DFT results

rhombohedral Sc4RhNi2 [R-3m, #166] by r2SCAN -> conventional cell volume (hexagonal axes) 373.6 Å³, number of formula units Z 3
monoclinic Pd3PtSi8 [C2/m, #12] by r2SCAN -> unit cell volume (24 atoms) 381.0 Å³, volume per atom 15.87 Å³
ZrAu2Zn [Fm-3m] by r2SCAN -> unit cell volume (16 atoms) 284.5 Å³
orthorhombic Pb2ScBiSn2O9 [Cmmm, #65] by MACE-MPA-0 (machine-learned potential) -> unit-cell volume 418.0 Å³, number of formula units Z 2, volume per atom 13.93 Å³